Computed values

GGA-PBEsol predicts that W2CuRh (Pmm2) has a volume of the unit cell of 56.10 Å³, a number of formula units Z of 1 and a volume per atom of 14.03 Å³.

WC predicts that tetragonal SiS2 (I-42d) has a cell volume V of 258.9 Å³ and a number of atoms in the cell of 12.